| Formula | Space group | Method | Result |
|---|---|---|---|
| Sr6Ag5In | Immm | r²SCAN | volume of the conventional unit cell (Z = 2) 727.9 Å³ |
| Cu₃PS₄ | Pmn2₁ | BEEF-vdW | volume of the conventional unit cell (16 atoms) 288.8 Å³ |
| NaRb₂PO₄ | P2₁3 | r²SCAN | volume of the conventional unit cell (Z = 4) 538.6 Å³; volume per atom 16.83 Å³ |
| Si₃Ge₂Sn | I4̄m2 | PET-MAD-S 1.6 (machine-learned potential) | volume of the conventional unit cell 278.2 Å³; number of formula units Z 2; volume per atom 23.18 Å³ |
| C20H10La2O18 | P-1 | r2SCAN+rVV10 | volume of the conventional unit cell (50 atoms) 538.5 Å³ |
| SrPtSbAs | Amm2 | PET-OMat-S (machine-learned potential) | volume of the conventional unit cell (16 atoms) 401.7 Å³ |
| NbW | Cmme | GGA-PBEsol | volume of the conventional unit cell (Z = 4) 131.6 Å³ |
| Ga₃Fe₂Sr | Cmcm | r²SCAN | volume of the conventional unit cell (24 atoms) 436.1 Å³ |
| CdAl2SeS3 | R-3m | GGA-PBE | volume of the conventional unit cell (hexagonal axes, 42 atoms) 870.2 Å³ |
| AlGaO₃ | R32 | PBE+SOC | volume of the conventional unit cell (hexagonal axes, Z = 6) 282.1 Å³ |
| SnCdPb₂Se₄ | R3m | optB88-vdW | volume of the conventional unit cell (hexagonal axes, Z = 3) 682.9 Å³ |
| Sn₄Pd₃ | C2/m | HSE | volume of the conventional unit cell 285.9 Å³; number of formula units Z 2; volume per atom 20.42 Å³ |